* Y3RhC4 (Immm, #71): DFT-r2SCAN shear modulus G 85.1 GPa, Young modulus 216 GPa, Poisson's ratio 0.27, ρ_calc 6.22 g/cm^3, bulk modulus 155 GPa, universal elastic anisotropy (A_U) 0.38
* SiBr3F (Pnma, #62): DFT-r2SCAN shear modulus G 2 GPa, Young modulus 5 GPa
* Nb3Mo2Ru (P4/mmm, #123): DFT-PBEsol E_form -0.18 eV atom⁻¹
* MgGd3O (Pm-3m, #221): MACE-MPA-0 (machine-learned potential) (remark: not the ground state; without LO-TO splitting) highest phonon wavenumber at q = 0 (without LO–TO splitting) 309 cm⁻¹
* Li3Hg2In3Te8 (P-4, #81): PBE0 theoretical minimum direct band gap 2.202 eV
* CaZn3O4 (Cm, #8), Ca vacancy (V(Ca)): r²SCAN with HSE06 band edges unpaired-spin count for q = +3 1, unpaired-spin count for q = +2 0.00, unpaired-spin count for q = +1 1, unpaired-spin count for q = 0 0.00, unpaired-spin count for q = -1 1, unpaired-spin count for q = -2 0.00
* Y3LuSb2Te2 (Cm, #8): r²SCAN+D3(BJ)-ATM density of states within about 0.4 eV of the Fermi energy 0.390 states/eV per atom, energy of mixing ΔE_mix (reference states: Y2SbTe and Lu2SbTe, both in space group R-3m) 0.148 meV/atom
* Zr5In4Al (P4/mmm): DFT-r2SCAN net spin moment 0.00 μ_B/atom
* MgGa4Al4 (I4/mmm, #139): DFT-r2SCAN intraband plasma frequency 9.97 eV, Fermi velocity v_F (rms) 13.8 ×10⁵ m/s, ρλ 7.15 ×10⁻¹⁶ Ω m², lowest plasma frequency ω_p 9.56 eV, largest intraband plasma frequency 10.74 eV, ρλ along the most favorable axis 6.28 ×10⁻¹⁶ Ω m²
* PbFeCr2F8 (P-1): r²SCAN+U abs(m_spin) on Fe (SOC) 3.48 μ_B, abs(m_spin) on Cr (SOC) 3.05 μ_B, total m_s (with SOC) 4.00 μB per formula unit
* zinc succinate (ZnH4C4O4) (C2/c, #15), electron transport: r²SCAN with spin–orbit coupling S at carrier concentration 1e+18 cm⁻³ and T = 300 K -729 μV/K, S at carrier concentration 1e+19 cm⁻³ and T = 300 K -531 μV/K, S at carrier concentration 1e+20 cm⁻³ and T = 300 K -334 μV/K, S at carrier concentration 1e+21 cm⁻³ and T = 300 K -150 μV/K
* LaAu3O6 (C2/c, #15): DFT-r2SCAN E_form -1.14 eV atom⁻¹
* Ca4RuAg (C2/c): DFT-r2SCAN unscreened Drude ħω_p 2.59 eV, smallest principal value of unscreened ħω_p 2.15 eV, lowest plasmon excitation energy 9.53 eV, plasmonic quality factor −ε_1/ε_2 at 633 nm 0.70, α_s (opaque sample) 39 %, visible transmittance T_vis at a film thickness of 10 nm 40 %
* monoclinic tungsten trioxide (P21/c, #14), O vacancy (V(O)), Wyckoff position 4e (0.22, 0.04, 0.51), at the chemical potential limit most favorable to the defect: r²SCAN with HSE06 band edges (remark: further charges may be stable) defect formation energy E^f for a mid-gap Fermi level -1.22 eV
* Cr2FeZnN (P4/mmm, #123): DFT-r2SCAN intraband plasma frequency 2.64 eV, Fermi velocity v_F (rms) 2.51 ×10⁵ m/s, ρλ 18.6 ×10⁻¹⁶ Ω m², lowest plasma frequency ω_p 0.66 eV, largest intraband plasma frequency 3.20 eV, ρλ along the most favorable axis 12.7 ×10⁻¹⁶ Ω m²
* MgZn4S5 (I-4), temperature: 600, bands: hse06, carriers: electrons, doping: 19: strained cells' stresses (r²SCAN+rVV10) input longitudinal modulus for the AMSET calculation 118 GPa